DFT results

Crystal  Symmetry  Functional  Result
Al₄NiCa₂Si₂  I4/mmm  r²SCAN  ε″ (interband, 0.5 eV) 19; ε″ (interband, 0.75 eV) 18; ε″ (interband, 1 eV) 14; ε″ (interband, 1.25 eV) 8.7; ε″ (interband, 1.5 eV) 9.2; ε″ (interband, 2 eV) 20
ZrSc₂La  R3m  r²SCAN  ε″ (interband, 0.5 eV) 92; ε″ (interband, 0.75 eV) 55; ε″ (interband, 1 eV) 45; ε″ (interband, 1.25 eV) 35; ε″ (interband, 1.5 eV) 29; ε″ (interband, 2 eV) 23
LaPtAuIn  F-43m  r²SCAN  ε″ (interband, 0.5 eV) 65; ε″ (interband, 0.75 eV) 43; ε″ (interband, 1 eV) 35; ε″ (interband, 1.25 eV) 22; ε″ (interband, 1.5 eV) 11; ε″ (interband, 2 eV) 6.0
MgHfPt2  Cmcm  r²SCAN  ε″ (interband, 3 eV) 6.8; ε″ (interband, 5 eV) 11
HfNiSi2  Immm  r²SCAN  ε″ (interband, 0.5 eV) 72; ε″ (interband, 0.75 eV) 50; ε″ (interband, 1 eV) 38; ε″ (interband, 1.25 eV) 27; ε″ (interband, 1.5 eV) 23; ε″ (interband, 2 eV) 19
Ta2RhAu  Pmmm  r²SCAN  ε″ (interband, 0.5 eV) 45; ε″ (interband, 0.75 eV) 32; ε″ (interband, 1 eV) 28; ε″ (interband, 1.25 eV) 32; ε″ (interband, 1.5 eV) 33; ε″ (interband, 2 eV) 24
SnIn₃Ca₄  P4/mmm  r²SCAN  ε″ (interband, 0.5 eV) 53; ε″ (interband, 0.75 eV) 23; ε″ (interband, 1 eV) 22; ε″ (interband, 1.25 eV) 16; ε″ (interband, 1.5 eV) 17; ε″ (interband, 2 eV) 8.6
Al₃ZnCa₃Ge₂  P-62m  r²SCAN  ε″ (interband, 0.5 eV) 22; ε″ (interband, 0.75 eV) 9.5; ε″ (interband, 1 eV) 19; ε″ (interband, 1.25 eV) 36; ε″ (interband, 1.5 eV) 33; ε″ (interband, 2 eV) 27